{"compound": "orthorhombic AsBi₆PSc₈", "space_group": "Immm, no. 71", "system": "+1% equibiaxial strain in (100), other strain components zero", "method": "PBEsol", "DOS near E_F (about ±0.4 eV) [states/eV per atom]": 0.299, "E_strained − E_unstrained [meV per atom]": 2.373, "average in-plane stress (σ_xx + σ_yy)/2 (tensile > 0) [GPa]": 1.586}